Calculated properties

* NSe$_{2}$O (P-1): r2SCAN+D3(BJ) (remark: doubtful: two programs disagree under rVV10) c-axis length 10.38 Å
* Pb3Cd2Se5 (R-3m), -1% uniaxial strain along [11-20]: HSE c-axis length 51.98 Å, volumetric mass density 7.771 g/cm³, mean distance to the closest neighbouring atom 2.957 Å, shortest bond length from Se to its first coordination sphere 2.862 Å, maximum first-shell Se–neighbour separation r$_{max}$ 3.059 Å, average Poisson strain 0.328 %